Calculated properties

| Crystal | Symmetry | experiment | Functional | CV,m at 50 K [J/(mol K)] | CV,m at 100 K [J/(mol K)] | CV,m at 200 K [J/(mol K)] | CV,m at 298 K [J/(mol K)] | CV,m at 600 K [J/(mol K)] | CV,m at 1000 K [J/(mol K)] |
|---|---|---|---|---|---|---|---|---|---|
| cubic CaCu₃Ga₂Ta₂O₁₂ | Pn-3 | - | DFT-r2SCAN | 48 | 152 | 304 | 384 | 464 | 486 |
| CuAu-ordered Ga₀.₅Al₀.₅N | P-4m2 | - | DFT-r2SCAN | 2.2 | 9.2 | 22.6 | 32.4 | 44.0 | 47.6 |
| monoclinic GdO₂ | C2/m | - | DFT-r2SCAN | 10.2 | 27.3 | 50.1 | 60.6 | 70.5 | 73.2 |
| UB2O6 | C2/c | - | r2SCAN+rVV10 | 28.8 | 65.7 | 109.8 | 138.6 | 185.4 | 207.9 |
| orthorhombic NaIO₂F₂ | Cmcm | - | DFT-r2SCAN | 34.2 | 69.6 | 106.8 | 123.6 | 141.0 | 146.4 |
| triclinic ZnC₆H₂O₄N₂·2H₂O | P-1 | - | r2SCAN+rVV10 | 42 | 101 | 181 | 239 | 359 | 430 |
| murdochite-type Ni₆MnO₈ | Fm-3m | - | r2SCAN+U | 22 | 99 | 226 | 290 | 350 | 364 |
| cubic GaV₄S₈ | - | - | DFT-r2SCAN | 42 | 134 | 243 | 282 | 313 | 320 |
| rhombohedral Mn₃TiS₆ | R3 | - | DFT-r2SCAN | 49 | 134 | 207 | 229 | 244 | 247 |
| orthorhombic YbAl₂S₄ | Cccm | - | DFT-r2SCAN | 39.9 | 82.6 | 130.9 | 151.2 | 168.0 | 172.2 |
| rhombohedral Gd₃YO₆ | R-3 | - | DFT-r2SCAN | 36 | 93 | 171 | 206 | 237 | 245 |
| tetragonal MnTaMoO₆ | P4₂nm | - | r2SCAN+U | 24.3 | 68.4 | 136.8 | 171.9 | 207.9 | 217.8 |
| monoclinic Nd₂Ta₂O₇Cl₂ | C2/m | - | DFT-r2SCAN | 44 | 125 | 218 | 261 | 304 | 317 |
| In7Te10 | R32 | - | r2SCAN+rVV10 | 226 | 342 | 400 | 413 | 422 | 423 |
| monoclinic CaMg₅Se₆ | C2/m | - | DFT-r2SCAN | 84 | 194 | 265 | 283 | 295 | 298 |
| orthorhombic Gd₇LuO₁₂ | I2₁2₁2₁ | - | DFT-r2SCAN | 78 | 192 | 346 | 414 | 474 | 490 |
| hexagonal KGe₂V₃O₉ | P6₃/mmc | - | r2SCAN+U | 42 | 110 | 216 | 276 | 342 | 362 |
| brown phase BaNd₂CuO₅ | - | - | DFT-r2SCAN | 41.4 | 99.9 | 163.8 | 190.8 | 214.2 | 220.5 |
| Y2In | P63/mmc | - | DFT-r2SCAN | 36.9 | 60.6 | 70.8 | 72.9 | 74.4 | 74.7 |
| Bi2O3 | P21/c | Bi2O3 (monoclinic, P21/c): heat capacity = 113.5 J/(mol K) (298 K) | DFT-r2SCAN | 34.0 | 60.0 | 91.0 | 106.0 | 119.0 | 122.5 |
| rhombohedral Ag₆SnF₁₂ | R-3 | - | DFT-r2SCAN | 163 | 291 | 395 | 431 | 462 | 469 |
| PdSe2 | Pa-3 | - | DFT-r2SCAN | 29.7 | 55.5 | 69.0 | 72.0 | 74.1 | 74.7 |
| Ba3Al2Ge2 | Immm | - | DFT-r2SCAN | 81.2 | 130.2 | 158.9 | 167.3 | 172.9 | 173.6 |
| hexagonal Ba₂RhNbO₆ | P6₃/mmc | - | DFT-r2SCAN | 40 | 94 | 164 | 199 | 234 | 244 |